{"compound": "MgZnSeS", "space_group": "P3m1, #156", "system": "positive charge carriers (holes)", "method": "r2SCAN + SOC", "S at carrier concentration 1e+18 cm⁻³ and T = 900 K [uV/K]": 719, "S at carrier concentration 1e+19 cm⁻³ and T = 900 K [uV/K]": 521, "S at carrier concentration 1e+20 cm⁻³ and T = 900 K [uV/K]": 328, "S at carrier concentration 1e+21 cm⁻³ and T = 900 K [uV/K]": 162}
{"compound": "InGa2F9", "space_group": "P321", "system": "electrons", "method": "HSE06 + SOC", "S at carrier concentration 1e+18 cm⁻³ and T = 900 K [uV/K]": -551, "S at carrier concentration 1e+19 cm⁻³ and T = 900 K [uV/K]": -354, "S at carrier concentration 1e+20 cm⁻³ and T = 900 K [uV/K]": -170}
{"compound": "MgCd2S3", "space_group": "Imm2, #44", "system": "CB electrons", "method": "r2SCAN + SOC", "S at carrier concentration 1e+18 cm⁻³ and T = 900 K [uV/K]": -443, "S at carrier concentration 1e+19 cm⁻³ and T = 900 K [uV/K]": -250, "S at carrier concentration 1e+20 cm⁻³ and T = 900 K [uV/K]": -95}
{"compound": "BaCdSbF", "space_group": "P4/nmm, #129", "system": "CB electrons", "method": "HSE06 + SOC", "S at carrier concentration 1e+18 cm⁻³ and T = 900 K [uV/K]": -329, "S at carrier concentration 1e+19 cm⁻³ and T = 900 K [uV/K]": -295, "S at carrier concentration 1e+20 cm⁻³ and T = 900 K [uV/K]": -114}
{"compound": "quartz-type BPO4", "space_group": "P3121", "system": "electrons", "method": "r2SCAN + SOC", "S at carrier concentration 1e+18 cm⁻³ and T = 900 K [uV/K]": -560, "S at carrier concentration 1e+19 cm⁻³ and T = 900 K [uV/K]": -363, "S at carrier concentration 1e+20 cm⁻³ and T = 900 K [uV/K]": -177}
{"compound": "BaIn2", "space_group": "Imma", "system": "electrons", "method": "r2SCAN + SOC", "remark": "The undoped crystal's own electrons and holes change the coefficient by 10 μV/K or more up to 10²⁰ per cm³ at 300 K, up to 10²¹ at 600 K and up to 10²¹ at 900 K, and the second set's often at heavier doping and lower temperature too. Those values, of which some even have their sign reversed, hang on the overlap, and on giving electrons and holes the same relaxation time. r2SCAN can close a real gap. HSE06 gives these bands no gap", "S at carrier concentration 1e+18 cm⁻³ and T = 900 K [uV/K]": 3, "S at carrier concentration 1e+19 cm⁻³ and T = 900 K [uV/K]": 3, "S at carrier concentration 1e+20 cm⁻³ and T = 900 K [uV/K]": 1, "S at carrier concentration 1e+21 cm⁻³ and T = 900 K [uV/K]": -17}
{"compound": "PbSe (lead selenide)", "space_group": "P63mc, #186", "system": "CB electrons", "method": "r2SCAN + SOC", "remark": "The undoped crystal's own electrons and holes change the coefficient by 10 μV/K or more up to 10¹⁹ per cm³ at 300 K, up to 10¹⁹ at 600 K and up to 10²⁰ at 900 K, and the second set's often at heavier doping and lower temperature too. Those values hang on the gap, and on giving electrons and holes the same relaxation time. r2SCAN usually makes a gap too narrow. HSE06 gives these bands a gap of 0.11 eV", "S at carrier concentration 1e+18 cm⁻³ and T = 900 K [uV/K]": -42, "S at carrier concentration 1e+19 cm⁻³ and T = 900 K [uV/K]": -70, "S at carrier concentration 1e+20 cm⁻³ and T = 900 K [uV/K]": -174, "S at carrier concentration 1e+21 cm⁻³ and T = 900 K [uV/K]": -82}
{"compound": "PdV2O6", "space_group": "C2/c", "system": "holes", "method": "r2SCAN + SOC", "remark": "The undoped crystal's own electrons and holes change the coefficient by 10 μV/K or more up to 10¹⁸ per cm³ at 600 K and up to 10¹⁹ at 900 K, and the second set's often at heavier doping and lower temperature too. Those values hang on the gap, and on giving electrons and holes the same relaxation time. r2SCAN usually makes a gap too narrow. HSE06 gives these bands a gap of 1.99 eV", "S at carrier concentration 1e+18 cm⁻³ and T = 900 K [uV/K]": 240, "S at carrier concentration 1e+19 cm⁻³ and T = 900 K [uV/K]": 432, "S at carrier concentration 1e+20 cm⁻³ and T = 900 K [uV/K]": 343, "S at carrier concentration 1e+21 cm⁻³ and T = 900 K [uV/K]": 154}